With r2SCAN+U, we obtain for FeV2O6 (C2/m) a shear modulus of 38.3 GPa, a Young's modulus of 93.3 GPa, a ν of 0.22, a theoretical density of 4.13 g/cm^3, a bulk modulus −V(∂P/∂V) of 23.5 GPa and a universal anisotropy index A^U of 6.5.

With r2SCAN+rVV10, we obtain for Ca2ScHfBi4 (P2/m) a shear modulus of 25.4 GPa, a Young's modulus of 65.5 GPa, a ν of 0.29, a theoretical density of 7.98 g/cm^3, a bulk modulus −V(∂P/∂V) of 52.0 GPa and a universal anisotropy index A^U of 2.2.

Calculations on Y5Au (C2/m) with DFT (r2SCAN) yield a shear modulus of 28.4 GPa, a Young's modulus of 70.6 GPa, a ν of 0.24, a theoretical density of 5.89 g/cm^3, a bulk modulus −V(∂P/∂V) of 45.1 GPa and a universal anisotropy index A^U of 0.44.

Calculations on SrAl12O19 (P63mc) with DFT (r2SCAN) yield a shear modulus of 126 GPa, a Young's modulus of 314 GPa, a ν of 0.25, a theoretical density of 4.02 g/cm^3, a bulk modulus −V(∂P/∂V) of 201 GPa and a universal anisotropy index A^U of 0.15.

Calculations on Ni3AlH (Pm-3m) with DFT (r2SCAN) yield a shear modulus of 104 GPa and a Young's modulus of 268 GPa.

Calculations on Re3HSe4 (C2/m) with r2SCAN+rVV10 yield a shear modulus of 29 GPa and a Young's modulus of 74 GPa.

Calculations on Ca4PdAu3 (Pmm2) with DFT (r2SCAN) yield a shear modulus of 22.3 GPa, a Young's modulus of 58.8 GPa, a ν of 0.32, a theoretical density of 7.19 g/cm^3, a bulk modulus −V(∂P/∂V) of 52.5 GPa and a universal anisotropy index A^U of 0.43.

Calculations on ScP2O7 (P21) with DFT (r2SCAN) yield a shear modulus of 25.7 GPa, a Young's modulus of 66.8 GPa, a ν of 0.30, a theoretical density of 2.43 g/cm^3, a bulk modulus −V(∂P/∂V) of 48.8 GPa and a universal anisotropy index A^U of 2.6.

Calculations on Sc2Mn3Fe (P63/mmc) with DFT-PBEsol yield a shear modulus of 55 GPa and a Young's modulus of 150 GPa.

With DFT (r2SCAN), we obtain for Cu2ZnSnSe3S (P1) a shear modulus of 28.2 GPa, a Young's modulus of 74.1 GPa, a ν of 0.32, a theoretical density of 5.42 g/cm^3, a bulk modulus −V(∂P/∂V) of 67.0 GPa and a universal anisotropy index A^U of 0.88.

Calculations on CoPtZn2 (Fm-3m) with DFT (r2SCAN) yield a shear modulus of 54.2 GPa, a Young's modulus of 146 GPa, a ν of 0.35, a theoretical density of 12 g/cm^3, a bulk modulus −V(∂P/∂V) of 161 GPa and a universal anisotropy index A^U of 3.6.

With r2SCAN+rVV10, we obtain for C8H12N2NiO4S2 (P21) a shear modulus of 9.7 GPa, a Young's modulus of 24.2 GPa, a ν of 0.25, a theoretical density of 1.89 g/cm^3, a bulk modulus −V(∂P/∂V) of 15.5 GPa and a universal anisotropy index A^U of 0.90.

Calculations on Bi4Se2S (R-3m) with r2SCAN+D4 yield a shear modulus of 17 GPa and a Young's modulus of 44 GPa.

With r2SCAN+rVV10, we obtain for LaCo4Sn3Sb9 (R3) a shear modulus of 67 GPa and a Young's modulus of 163 GPa.

Calculations on Ba2LaHfO6 (C2/m) with DFT (r2SCAN) yield a shear modulus of 42.1 GPa, a Young's modulus of 112 GPa, a ν of 0.33, a theoretical density of 6.85 g/cm^3, a bulk modulus −V(∂P/∂V) of 107 GPa and a universal anisotropy index A^U of 0.35.

With DFT (r2SCAN), we obtain for PdCrSnO6 (P42nm) a shear modulus of 91.5 GPa, a Young's modulus of 242 GPa, a ν of 0.32, a theoretical density of 6.43 g/cm^3, a bulk modulus −V(∂P/∂V) of 226 GPa and a universal anisotropy index A^U of 2.4.